Computed values

## triclinic C₈H₁₃CdCl₂N₅O₄ [#2], V_H defect
HSE06 hybrid DFT results
(-1/+1) level relative to the valence band maximum: 2.25 eV
(-1/+1) level's depth below the conduction band minimum: 2.20 eV

## Y3ScO6 [R-3], Mg on Y's site
HSE06 hybrid DFT results
remark: further charges may be stable
(-1/+1) level relative to the valence band maximum: 1.14 eV
(-1/+1) level's depth below the conduction band minimum: 5.04 eV